Computed values

Within PET-OMat-S (machine-learned potential), L12 PdNi3 is found to have a unit-cell volume (4 atoms) of 47.99 Å³ and a volume per atom of 12.00 Å³. B2 TlBr was studied in MACE-MPA-0 (machine-learned potential), where its unit-cell volume equals 68.16 Å³, its number of formula units Z equals 1 and its volume per atom equals 34.08 Å³.